Calculated properties

r2SCAN gives URuGa [P6̄2m, No. 189] a real relative permittivity (n² − k²) at 633 nm of 3.9 and a dielectric loss factor ε″ at 633 nm wavelength of 27.